With r²SCAN, we obtain for monoclinic Sc₂Hf₂Zr₅ intermetallic (C2/m, No. 12) a σ_abs/V for a small spherical nanoparticle in water at λ = 400–700 nm of 18 μm²/μm³ and a σ_abs/V for a small spherical nanoparticle in water at λ = 700–1350 nm of 4.9 μm²/μm³.